Computed values

Ca3 Mg1 O12 (space group C2, No. 5) by PBEsol => conventional cell volume (Z = 2) 360.2 Å³
I1 La1 Se1 (space group Pmmn, No. 59) by PBE => conventional cell volume 279.0 Å³, number of formula units Z 2
fcc molybdenum by PBEsol => conventional cell volume (4 atoms) 62.18 Å³
rhombohedral Sb (space group R-3m) by r2SCAN => conventional cell volume (hexagonal axes, 6 atoms) 189.0 Å³